DFT results

Ru₂ZnGe [P4/mmm, #123]
functional: DFT (r2SCAN)
energy above hull: 75 meV/atom
cohesive energy: 4.61 eV/atom
states at Fermi level: 0.69 per eV per atom
unenhanced Sommerfeld coefficient: 6.52 mJ/(mol K²)
density: 10.55 g/cm³

Bi₂OsO₆ [P-1, #2]
functional: DFT (r2SCAN)
energy above hull: 0.0 meV/atom
cohesive energy: 4.54 eV/atom
states at Fermi level: 0.23 per eV per atom
unenhanced Sommerfeld coefficient: 4.77 mJ/(mol K²)
density: 9.96 g/cm³
formation energy with spin-orbit coupling: -1.139 eV/atom

La₂RhIr₄B₄ [Fmmm, #69]
functional: DFT (r2SCAN)
energy above hull: 18 meV/atom
cohesive energy: 6.84 eV/atom
states at Fermi level: 0.28 per eV per atom
unenhanced Sommerfeld coefficient: 7.4 mJ/(mol K²)
density: 12.45 g/cm³
formation energy with spin-orbit coupling: -0.780 eV/atom

MgCoNi2C [P4/mmm]
functional: DFT (r2SCAN)
energy above hull: 39 meV/atom
cohesive energy: 4.74 eV/atom
states at Fermi level: 0.46 per eV per atom
unenhanced Sommerfeld coefficient: 5.45 mJ/(mol K²)
density: 6.49 g/cm³